DFT results

Na6Zn(SO4)4·2H2O (P-1) | HSE06 | computed least direct gap 7.07 eV | computed band gap with spin-orbit coupling 7.05 eV
Ba3IrO6 (C2/m) | PBEsol (remark: not the ground state) | density of states within about 0.2 eV of the Fermi level 0.330 states/eV per atom | spin polarisation near the Fermi level 73.18 % | largest spin moment on one atom 1.254 μB
In8N7Sb (P-4m2) | r2SCAN+SOC | volume 17.4 Å³/atom
Mg6Rh (Cmcm) | r2SCAN | width of hyperbolic range 0.00 eV | mean interband ε2 from 800 to 2500 nm 43